DFT results

Rb2GdLuO4 (space group P2/m)
functional: PBEsol, at the ground state's structure
predicted Ce³⁺ 5d level position below the host CBM: 0.13 eV

C14H23NOSi (space group P-1, No. 2)
functional: r2SCAN+rVV10
minimum H–C interatomic distance: 1.09 angstrom
minimum N–C interatomic distance: 1.16 angstrom
minimum C–O interatomic distance: 1.41 angstrom
minimum Si–O interatomic distance: 1.67 angstrom